Calculated properties

At the r²SCAN+rVV10 level, C$_{8}$H$_{10}$F$_{3}$N$_{3}$O$_{3}$ (P$\bar{1}$) shows a 24 component of the elastic stiffness tensor in Voigt notation of 2.7 GPa, a 25 component of the elastic stiffness tensor in Voigt notation of -0.2 GPa, a 26 component of the elastic stiffness tensor in Voigt notation of 6.2 GPa, a 34 component of the elastic stiffness tensor in Voigt notation of 4.2 GPa, a 35 component of the elastic stiffness tensor in Voigt notation of -3.2 GPa and a 36 component of the elastic stiffness tensor in Voigt notation of 0.3 GPa.

According to r²SCAN, HfGa12 (Im-3) has a real part ε$_{1}$ of the complex permittivity for 633 nm light of -37 and an imaginary relative permittivity (2nk) at 633 nm of 39.

According to r²SCAN, Ag5In2Sn (I4/mmm) has an imaginary part of the interband dielectric function at 3 eV of 6.9 and an imaginary part of the interband dielectric function at 5 eV of 2.8.

According to r²SCAN, cubic Laves phase HfCr$_{2}$ has a lowest zone-centre optic mode frequency (negative when imaginary) of 165.6 cm-1.

According to HSE, YSc$_{2}$N (11$\bar{2}$0) (R$\bar{3}$m) (t$_{film}$ = 6.5 Å) (remark: doubtful: it includes the strain energy of another functional's geometry) has an E$_{surf}$ of 1.2 J/m².

At the r²SCAN+U level, plutonium(VI) oxide (Pm$\bar{3}$m) shows a distance between the nearest plutonium and oxygen atoms of 2.05 Å.

At the HSE level, Si in an interstitial position in B-ditantalum pentoxide shows an emission FWHM at 300 K for hole capture in charge state +3 of 0.70 eV.

According to r²SCAN+U, KCaUBr$_{6}$ (P$\bar{3}$1c) has a total magnetic moment per atom of 0.3 Bohr magnetons per atom.

At the r²SCAN level, Sr$_{3}$Au$_{4}$Zn$_{7}$ (C2/m) shows a L* of 85, a CIELAB a* of 2, a b* value of 1 and a C* (CIELAB color) of 2.

At the r²SCAN with HSE06 band edges level, N on O's site in wolframite-type MgMoO4 (P2/c) (site 4g at 0.24 0.12 0.6) (remark: further charges may be stable) shows a transition level ε(+3/+2) measured from the VBM of 1.32 eV, a transition level ε(+3/+2) measured down from the CBM of 2.63 eV, a transition level ε(+2/-1) measured from the VBM of 1.80 eV and a transition level ε(+2/-1) measured down from the CBM of 2.15 eV.

According to GGA-PBEsol, ordered In$_{0.5}$Al$_{0.5}$Bi (110) (I$\bar{4}$2d) (t$_{film}$ = 9.3 Å) has a computed band-gap energy of 0.5 eV.

According to r²SCANh, Fr$_{2}$NbSeCl$_{5}$ (I4mm) (ε_[001] = +1.5%, uniaxial) has a computed band-gap energy of 2.6 eV.

At the G0W0 from r²SCAN level, Sr$_{2}$BiFeO$_{6}$ (P2$_{1}$/m) shows a spin-conserving E$_{g}$^dir (G0W0/r²SCAN) of 2.08 eV, a CBM spin splitting (G0W0, r²SCAN starting point) of 0.00 eV, a r2SCAN+G0W0 band gap of 1.85 eV and a valence band edge spin splitting (G0W0 on r2SCAN) of 0.00 eV.

At the r²SCAN level, Mg$_{2}$CuSn (P2$_{1}$/m) shows a resistivity–mean free path product along the worst axis of 30.1 ×10⁻¹⁶ Ω m².

According to r²SCAN, CuSnBi (P6$_{3}$mc) has a lowest zone-centre optic mode frequency (negative when imaginary) of 28.40 cm-1.

At the r²SCAN level, MgAu$_{6}$Ge$_{2}$ (C2/m) shows an imaginary part of the interband dielectric function at 3 eV of 12 and an imaginary part of the interband dielectric function at 5 eV of 5.2.

At the r²SCAN+rVV10 level, Ba$_{6}$Rh$_{2}$PBr$_{3}$ (C2/m) shows a 4p-projected electron count per Br site in the occupied bands of 5.8 and a mean energy of the filled bromine 4p states measured from the valence band edge of -4.37 eV.

At the r²SCAN level, RbKLiAlF$_{6}$ (Pnma) shows a ΔE$_{f}$ of -3.5 eV atom⁻¹.

At the r²SCAN level, TaCoNiRu (Pmmm) shows a ΔE$_{f}$ of -0.3 eV atom⁻¹.

According to HSE, H in an interstitial position in In$_{3}$AsP$_{2}$ (Cc) has a transition level ε(+1/0) measured from the VBM of 1.07 eV and a transition level ε(+1/0) measured down from the CBM of 0.00 eV.

According to r²SCAN+U, Ba$_{2}$Ni(OH)$_{6}$ (P2$_{1}$/c) has a ΔE$_{hull}$ of 0.0 meV atom⁻¹ and a ρ of 4.57 g/cm3.

According to r²SCAN+rVV10, tetragonal TaAs (001) on a fcc Ag (111) substrate has a shortest interatomic distance across the interface of 2.76 Å.

At the r²SCAN+rVV10 level, CuIn2AsTe2 (I-4m2) shows an effective hole mass parallel to the ab plane of 0.43 m0 and a hole effective mass along the c axis of 0.55 m0.

According to r²SCAN shifted to the HSE06 gap, CaSiP$_{2}$ (P4$_{1}$2$_{1}$2) has a computed excess of the optical onset over the energy gap of 0.59 eV, an energy at which direct absorption first reaches 10 per micrometre of 2.91 eV, an optical absorption coefficient for vertical transitions at a wavelength of 589 nm of 0.26 per μm and an ideal PCE at 0.5 μm absorber thickness (direct transitions only) of 13.2 %.

According to r²SCAN with HSE06 band edges, Sr on Ag's site in K2AgSb3O9 (Pn-3) (in the growth that favours it most) has a defect formation energy at mid-gap of 0.74 eV.

At the r²SCAN level, ZrNbB$_{2}$ (Amm2) shows a ΔE$_{f}$ of -0.8 eV atom⁻¹.

According to HSE, Ra$_{2}$TlTaO$_{6}$ (Fm$\bar{3}$m) has a lowest zone-centre optic mode frequency (negative when imaginary) of 84.22 cm-1.

According to MACE-MPA-0 (machine-learned potential), HfZrN2O (I4mm) has a G$_{VRH}$ of 30.47 GPa, a Young's modulus (Voigt–Reuss–Hill average) of 84.68 GPa, an elastic stiffness constant C$_{11}$ of 147.7 GPa, an elastic stiffness constant C$_{12}$ of 125.5 GPa, an elastic stiffness constant C$_{13}$ of 101.2 GPa and an elastic stiffness constant C$_{33}$ of 202.5 GPa.

According to r²SCAN, ScPd4Ag3 (I4/mmm) has an avg. Bader charge (Sc) of 1.66 e, an avg. Bader charge (Pd) of -0.41 e and an avg. Bader charge (Ag) of -0.01 e.

According to r²SCAN + spin-orbit coupling, CaCo$_{2}$AsN (Cmcm) has a Co orbital moment for magnetization along the c axis of 0.063 μ_B.

According to r²SCAN, Ba$_{16}$TiOsW$_{6}$O$_{40}$ (P1) has a V/N of 15 Å³/atom.

According to HSE, beryllium selenide (P4$_{2}$/mnm) has a computed band-gap energy of 3.8 eV. Experimentally, BeSe (F-43m) has a band gap of 4.2 eV.